When In₄Sn₂SeS (I4̄, No. 82) is calculated with PBEsol, the cell volume V is 504.7 Å³ and the number of formula units Z is 2. We ran r²SCAN on YAu₃ (Fm3̄m, No. 225) and found that its unit cell volume (Z = 4) is 321.0 Å³. When Zr3Ni4Ge2Si2 (Immm) is calculated with GAM, the unit cell volume is 315.4 Å³ and the number of atoms in the cell is 22. We ran PBE on Ba₂ZrTiO₆ (Fm3̄m, No. 225) and found that its volume of the unit cell is 564.1 Å³ and its number of formula units Z is 4. We ran rSCAN on Zr₂NbSb (P4/mmm, No. 123) and found that its unit cell volume is 84.47 Å³ and its number of atoms in the cell is 4. When Mn₂FeAl (Imm2, No. 44) is calculated with r²SCAN, the unit cell volume is 103.6 Å³ and the number of atoms in the cell is 8. When Li2PdCuH6 (Fm-3m) is calculated with r²SCAN, the cell volume V (Z = 4) is 318.8 Å³. When Pd2AgAu (P2/m) is calculated with HISS, the volume of the unit cell is 64.75 Å³, the number of atoms in the cell is 4 and the volume per atom is 16.19 Å³. We ran rev-vdW-DF2 on WReP (F4̄3m, No. 216) and found that its volume of the conventional unit cell (12 atoms) is 199.2 Å³ and its volume per atom is 16.60 Å³. When Ge₃SiO₈ (C2/m, No. 12) is calculated with SevenNet-l3i5 (machine-learned potential), the volume of the conventional unit cell (48 atoms) is 444.0 Å³. When Cs₆O(AsO₄)Br (F4̄3m, No. 216) is calculated with r2SCAN+rVV10, the volume of the conventional unit cell (52 atoms) is 1553 Å³. When Cu₂GeS₂Te (Imm2, No. 44) is calculated with PET-OMAD-S (machine-learned potential), the unit cell volume (12 atoms) is 244.0 Å³ and the volume per atom is 20.33 Å³. We ran PBE on NaAgO (F4̄3m, No. 216) and found that its cell volume (Z = 4) is 185.0 Å³. When TaAsTe (Immm, No. 71) is calculated with r2SCAN+rVV10, the cell volume is 251.0 Å³, the number of formula units Z is 4 and the volume per atom is 20.92 Å³. When PtCu₂Al₂ (C2/m, No. 12) is calculated with PBE, the volume of the conventional unit cell (Z = 2) is 136.9 Å³ and the volume per atom is 13.69 Å³. When LiFePO4 (Pnma) is calculated with PET-OMat-S (machine-learned potential) (remark: not the ground state), the volume of the conventional unit cell is 301.4 Å³ and the number of formula units Z is 4.